{"formula": "FePd5", "sg": "P-62m", "xc": "HSE", "lowest optical phonon at the zone centre (negative if imaginary) [cm⁻¹]": 93.05}
{"formula": "NaBrCl2", "sg": "R-3m", "xc": "GGA-PBEsol", "lowest optical phonon at the zone centre (negative if imaginary) [cm⁻¹]": -61.30, "mean electronic relative permittivity": 3.680, "long-wavelength refractive index (mean over directions)": 1.919, "birefringence (extraordinary less ordinary index)": 0.691}
{"formula": "SrZn2", "sg": "P6/mmm", "xc": "r²SCAN", "lowest optical phonon at the zone centre (negative if imaginary) [cm⁻¹]": 112.8}
{"formula": "cubic perovskite BaMoO3", "sg": "Pm-3m", "xc": "PET-OMat-S (machine-learned potential)", "lowest optical phonon at the zone centre (negative if imaginary) [cm⁻¹]": 125.9}
{"formula": "ZnPd5As", "sg": "P4/mmm", "xc": "HSE", "lowest optical phonon at the zone centre (negative if imaginary) [cm⁻¹]": 85.17}
{"formula": "Sr5SSe4", "sg": "I4/mmm", "case": "at 4 GPa", "xc": "r²SCAN", "lowest optical phonon at the zone centre (negative if imaginary) [cm⁻¹]": 43.45, "mean electronic relative permittivity": 4.768, "long-wavelength refractive index (mean over directions)": 2.184, "birefringence (extraordinary less ordinary index)": -0.002}
{"formula": "TiZrSi", "sg": "I4/mmm", "xc": "GGA-PBEsol", "lowest optical phonon at the zone centre (negative if imaginary) [cm⁻¹]": 139.5, "resistivity from phonons at 300 K (in the basal plane) [μΩ cm]": 30.59, "resistivity from phonons at 300 K (along c) [μΩ cm]": 31.60, "electron-phonon coupling constant λ": 0.432, "electrons' mean free path at 300 K [nm]": 4.025}
{"formula": "ZnAu2GeS2Se2", "sg": "C2", "xc": "r²SCAN", "lowest optical phonon at the zone centre (negative if imaginary) [cm⁻¹]": 47.68}
{"formula": "Mo4NbTi", "sg": "F-43m", "xc": "HSE", "lowest optical phonon at the zone centre (negative if imaginary) [cm⁻¹]": 168.2}
{"formula": "SnMg2S3O", "sg": "Cm", "case": "[001]–[010] shear strain: +1.8%", "xc": "GGA-PBEsol", "lowest optical phonon at the zone centre (negative if imaginary) [cm⁻¹]": 73.41}
{"formula": "TiSi3C4", "sg": "P3m1", "case": "at 2.5 GPa", "xc": "GGA-PBEsol", "lowest optical phonon at the zone centre (negative if imaginary) [cm⁻¹]": 104.0, "mean lattice thermal conductivity at 300 K [W/(m K)]": 128.4, "lattice thermal conductivity across the c axis at 300 K [W/(m K)]": 167.9, "lattice thermal conductivity along the c axis at 300 K [W/(m K)]": 49.33, "mean lattice thermal conductivity at 300 K with a single isotope of each element [W/(m K)]": 145.0}
{"formula": "AgKCl2", "sg": "P-4m2", "xc": "r²SCAN", "remark": "doubtful", "lowest optical phonon at the zone centre (negative if imaginary) [cm⁻¹]": 39.67}